First-principles data

r2SCAN, from the Fermi surface gives stannite Cu2GeTe4Zn an average plasma frequency ωp of 0.53 eV.
DFT-HSE06 predicts that Bi2CeNi (P4/nmm) has a calculated electronic band gap of 0.00 eV.
DFT-r2SCAN predicts that ordered Ba0.5Sr0.5Mg (P4/mmm) has a partial DOS of Ba 5d states at EF per eV and Ba atom of 1.00 and a partial DOS of Sr 4d states at EF per eV and Sr atom of 1.05.
DFT-r2SCAN predicts that GeMg2Ni3 (P63/mmc) has a D(EF) of 0.39 per eV per atom.